CaSi2O5 (P-1)
functional: DFT (r2SCAN)
magnetic moment: 0.00 μB per formula unit

RuTlO4 (P-1, No. 2)
functional: r2SCAN+U
magnetic moment: 0.00 μB per formula unit

Ga2CaAs2O7 (R32, No. 155)
functional: hybrid DFT (HSE06)
magnetic moment: 0.00 μB per formula unit

V2Cr3KS8 (C2/m, No. 12)
functional: DFT (r2SCAN)
remark: the magnetic order is undecided
magnetic moment: 7.0 μB per formula unit

K2Nb3Se6 (P63/mcm)
functional: DFT-PBEsol
magnetic moment: 0.00 μB per formula unit

LiHg2GaS4 (I-42m)
functional: HSE06+D3
magnetic moment: 0.00 μB per formula unit

CsZnAlTe3 (P2221)
functional: HSE06+D3
magnetic moment: 0.00 μB per formula unit

AgPd4Ni4 (I4/mmm, No. 139)
functional: DFT (r2SCAN)
remark: the magnetic order is undecided
magnetic moment: 4.03 μB per formula unit